r2SCAN+rVV10 run on tetragonal W₂B(001)/hexagonal Dy(10-10) stack, fit 2 finished: work of separation = 3.52 J/m², shortest distance across = 2.79 Å, contact potential = 1.73 eV
r2SCAN+rVV10 run on cubic Au(100)/monoclinic TaS₃(10-2) stack finished: work of separation = 0.585 J/m², shortest distance across = 2.41 Å, contact potential = -0.201 eV